SrHgSi [P63/mmc] | rev-vdW-DF2 | unit cell volume (Z = 2) 158.0 Å³
PtGd [Pnma, no. 62] | rVV10 | unit cell volume 187.5 Å³ | number of formula units Z 4
Sn₃Cu₃Ag₄Ni₂ [P3m1, no. 156] | DFT (PBEsol) | unit cell volume 186.8 Å³ | number of formula units Z 1 | volume per atom 15.57 Å³
Cs₂HBO₂ [Cmc2₁, no. 36] | r2SCAN meta-GGA | unit cell volume 485.0 Å³ | number of atoms in the cell 24